Computed values

compound, space group, functional, magnetic moment [μB per atom]
GaTa3O9 (gallium tantalum oxide), "Pmma, orthorhombic", HSE, 0.00
O3-NaCrO2, R-3m, r²SCAN+U, 0.00